Calculations on Tl2U3MoO12 (space group C2/m, No. 12) with r2SCAN+U yield a volume of 18.5 Å³ per atom. Calculations on CaIrO4 (space group P21/c, No. 14) with GGA-PBEsol yield a volume of 11.6 Å³ per atom. Calculations on Sc8N5 (space group R-3m, No. 166) with r2SCAN+rVV10 yield a volume of 14.4 Å³ per atom. Calculations on BaSrSnGe (space group Amm2, No. 38) with PET-OMat-S (machine-learned potential) yield a volume of 35.2 Å³ per atom. With PET-MAD-S 1.6+D3(BJ) (machine-learned potential), we obtain for Ca3SbBrCl2 (space group P4/mmm) a volume of 30.2 Å³ per atom. With r2SCAN meta-GGA, we obtain for La5In2Si (space group Pbam, No. 55) a volume of 31.5 Å³ per atom. With PET-OMat-S (machine-learned potential), we obtain for Rh3Co4Ti (space group Pmm2) a volume of 12.7 Å³ per atom. Calculations on MgPb2SSe2 (space group P3m1) with WC yield a volume of 25.2 Å³ per atom. With DFT-LDA, we obtain for NaBiS2 (space group R-3m) (started as P-3m1) a volume of 22.8 Å³ per atom. With r2SCAN+U, we obtain for Ba4CoTaO8 (space group Cmmm) a volume of 15.8 Å³ per atom. Calculations on Co3GaAl2 (space group P4/mmm, No. 123) with rSCAN yield a volume of 11.3 Å³ per atom. Calculations on Fe2RuRh3Sn2 (space group Pn-3m, No. 224) with r2SCAN meta-GGA yield a volume of 14.9 Å³ per atom.